DFT results

r²SCAN predicts that V6W3Mo in P21/m has a calculated band gap of 0.00 eV.

MGGAC predicts that LaTaN2O in Fmmm (+3% uniaxial strain along [100], other dimensions held) has a calculated band gap of 0.98 eV. Measurements on unstrained LaTaN2O (phase not stated) find an optical gap of 2.0 eV (powder, diffuse reflectance onset).

B3LYP predicts that Ag16Al8B8SeS31 in P1 has a calculated band gap of 3.33 eV.

HSE06 gives Cs2CuCl7 in I4/mmm a calculated band gap of 1.77 eV.

HSE06 predicts that BaCuSO in Pmmm has a calculated band gap of 0.00 eV.

PBEsol0 gives Pd2Si5GeP4 in P1 a calculated band gap of 0.96 eV.

GW (G0W0@HSE06) predicts that Al2PSb in Cm has a calculated band gap of 1.71 eV.

r²SCAN gives Ti5C2N3 in Immm (+3% biaxial strain in the (001) plane) a calculated band gap of 0.00 eV.